SevenNet-0 (machine-learned potential) run on Sn2GeSiO8 [No. 82] finished: conventional cell volume = 251.3 Å³, number of atoms in the cell = 24
MACE-MPA-0 (machine-learned potential) run on Bi6O8ICl [No. 139] finished: volume of the conventional unit cell = 614.0 Å³, number of formula units Z = 2
r2SCAN run on HfNbCu2 [No. 5] finished: cell volume = 1368 Å³, number of atoms in the cell = 88
PBEsol run on TbAgS2 [No. 166] finished: cell volume V (hexagonal axes) = 242.9 Å³, number of atoms in the cell = 12, volume per atom = 20.24 Å³
PBEsol run on Zr3As4 [No. 220] finished: unit-cell volume = 526.2 Å³, number of atoms in the cell = 28
PBEsol run on LiAgCl2 [No. 166] finished: unit cell volume (hexagonal axes) = 221.7 Å³, number of atoms in the cell = 12
r2SCAN run on CsRhGeSeS3 [No. 148] finished: cell volume V (hexagonal axes) = 1195 Å³, number of atoms in the cell = 42, volume per atom = 28.46 Å³
r2SCAN run on Y4Zn3Al [No. 47] finished: unit-cell volume (8 atoms) = 183.2 Å³
RPBE run on alpha-tellurium dioxide finished: volume of the conventional unit cell = 214.9 Å³, number of formula units Z = 4, volume per atom = 17.91 Å³
r²SCAN+D4 run on Al2ZrTe6 [No. 6] finished: volume of the unit cell = 308.7 Å³, number of atoms in the cell = 9
r²SCAN+rVV10 run on Rb2LiYbCl6 [Fm-3m] finished: unit cell volume = 1054 Å³, number of atoms in the cell = 40
PBEsol run on In2TaVO8 [No. 38] finished: volume of the conventional unit cell (Z = 2) = 340.5 Å³
r²SCAN+D4 run on RhSe3 [No. 12] finished: conventional cell volume (16 atoms) = 345.6 Å³
HSE06+D3 run on C6H5OF (fluorophenol) [No. 4] finished: cell volume (26 atoms) = 250.6 Å³
PBEsol run on AgAuC2N2S2 [No. 31] finished: volume of the conventional unit cell (Z = 2) = 318.0 Å³
r²SCAN+U run on Cu3Ga2VO6 [Cmcm] finished: cell volume (Z = 4) = 533.3 Å³, volume per atom = 11.11 Å³
r2SCAN run on Ti3Nb2Au [P4/mmm] finished: unit cell volume (6 atoms) = 102.8 Å³
RPBE run on ordered In0.5Sc0.5N [No. 156] finished: conventional cell volume = 62.63 Å³, number of atoms in the cell = 4
SevenNet-l3i5 (machine-learned potential) run on Hg2Zn6SeSTe6 [Cm] finished: cell volume V = 938.2 Å³, number of atoms in the cell = 32
MACE-MPA-0 (machine-learned potential) run on CuFe3PtNi [No. 6] finished: conventional cell volume (Z = 1) = 75.86 Å³
PET-OMat-S (machine-learned potential) run on AuAlTe2 [No. 122] finished: unit cell volume (Z = 4) = 494.3 Å³
rev-vdW-DF2 run on YAl3B2N6 [No. 8] finished: cell volume V (24 atoms) = 256.3 Å³
r²SCAN+rVV10 run on BiIO4 [C2221] finished: unit cell volume = 363.8 Å³, number of formula units Z = 4
r2SCAN run on TiFeOsSi [No. 156] finished: volume of the conventional unit cell (Z = 3) = 149.9 Å³